First-principles data

HgAsO3 (No. 162) was studied in MPB, on r2SCAN+rVV10 with the gap of HSE06, where its smallest centre-to-centre separation of a waveguide pair at λ = 633 nm equals 917 nm.